Computed values

Compound & Space group & Theory & Remark & Photon energy at which the absorption coefficient reaches 1 μm⁻¹ [eV] \\
\hline
GeS & Cmcm & r2SCAN+D4 with independent particles and HSE06's gap, where absorption reaches 1 per μm & by direct transitions alone, 0.26 eV above the indirect gap & 1.16 \\